| formula | symmetry | method | remark | result |
|---|---|---|---|---|
| Al4NiCe | Cmcm, #63 | PBE | - | unit-cell volume (Z = 4) 425.8 Å³; volume per atom 17.74 Å³ |
| defect chalcopyrite Al2CdTe4 | - | LAK | - | conventional cell volume 485.9 Å³; number of formula units Z 2 |
| Zn17MgY | R3m, #160 | r2SCAN | - | unit cell volume (hexagonal axes, Z = 3) 875.5 Å³; volume per atom 15.36 Å³ |
| Hf4C3N | Pm-3m | r2SCAN | - | unit cell volume (8 atoms) 97.52 Å³ |
| TaC2H6SeCl5 | Cmc2_1, #36 | r²SCAN+rVV10 | - | cell volume V (60 atoms) 1018 Å³ |
| HfSi | Cmcm, #63 | WC | - | unit cell volume 156.5 Å³; number of atoms in the cell 8 |
| Mo3Zr3Ge2Si | P-62m, #189 | r2SCAN | - | unit cell volume 154.7 Å³; number of formula units Z 1 |
| ordered Mg0.25Zn1.75Si | P-43m, #215 | HISS | - | conventional cell volume 208.4 Å³; number of atoms in the cell 12 |
| YIn2BiSeS3 | Pm | PET-OMAD-S (machine-learned potential) | - | unit cell volume (Z = 1) 205.3 Å³ |
| NiSb2 | Pnnm, #58 | MACE-MPA-0 (machine-learned potential) | - | cell volume V 129.7 Å³; number of formula units Z 2 |
| Hf3Si2 | P4/mbm, #127 | r²SCAN+SOC | - | cell volume V 178.9 Å³; number of atoms in the cell 10; volume per atom 17.89 Å³ |
| Al4SbAs3 | P-43m, #215 | GFN1-xTB (tight binding) | - | volume of the unit cell 180.7 Å³; number of formula units Z 1 |
| KRbI2O6 | Pm | BLYP | - | cell volume V (10 atoms) 208.3 Å³ |
| KPb2 | Fd-3m | vdW-DF-cx | doubtful: the k-mesh, or the interpolation on it, may be too coarse | cell volume V 832.1 Å³; number of formula units Z 8; volume per atom 34.67 Å³ |
| InFe7C2 | Fm-3m, #225 | BEEF-vdW | - | unit-cell volume 462.3 Å³; number of atoms in the cell 40 |
| vacancy-ordered double perovskite PtRb2Cl6 | Fm-3m, #225 | TPSS | - | conventional cell volume 1098 Å³; number of formula units Z 4; volume per atom 30.49 Å³ |
| CsGeB3O7 | Pna2_1, #33 | rVV10 | - | cell volume (Z = 4) 661.4 Å³ |
| Fe2As | P4/nmm, #129 | PBEsol | - | cell volume 73.67 Å³; number of atoms in the cell 6 |
| CoPSe | P213 | HSE06 | - | unit cell volume 171.7 Å³; number of atoms in the cell 12 |
| HfAg2Cs2Se3S | P1, #1 | MACE-MPA-0 (machine-learned potential) | - | volume of the unit cell 294.0 Å³; number of formula units Z 1; volume per atom 32.66 Å³ |
| Nb5As6 | P63/mmc | r2SCAN | - | cell volume V (Z = 2) 400.4 Å³ |
| alpha-GeSe | Pnma | rev-vdW-DF2 | - | cell volume V 184.4 Å³; number of formula units Z 4 |
| GaFe6Ge | Amm2, #38 | PBEsol | - | volume of the conventional unit cell (16 atoms) 186.7 Å³; volume per atom 11.67 Å³ |
| NpCs3F6 | C2/m, #12 | r²SCAN+U | - | volume of the conventional unit cell 508.2 Å³; number of atoms in the cell 20 |
| Gd2S3 | Pnma, #62 | HSE06 | - | unit cell volume (Z = 4) 443.6 Å³; volume per atom 22.18 Å³ |
| OsCuO3 | R-3c, #167 | HSE06 | - | volume of the conventional unit cell (hexagonal axes) 309.3 Å³; number of formula units Z 6 |
| C2H6Br5SeTa | Cmc21 | rVV10 | - | unit cell volume 1175 Å³; number of formula units Z 4; volume per atom 19.59 Å³ |
| IrGe | P2_13, #198 | r2SCAN | - | unit cell volume 116.4 Å³; number of formula units Z 4 |
| Sb3AsS2Se4 | Cm, #8 | BEEF-vdW | - | unit-cell volume 583.9 Å³; number of atoms in the cell 20 |
| Cs2ThI4Br2 | C2/m | r2SCAN | - | cell volume 843.3 Å³; number of atoms in the cell 18 |
| NbFeSb | F-43m | PET-OMat-S (machine-learned potential) | - | cell volume V 211.8 Å³; number of formula units Z 4 |
| Sn2WZrS8 | C2/m, #12 | PBEsol | - | unit cell volume (24 atoms) 543.4 Å³ |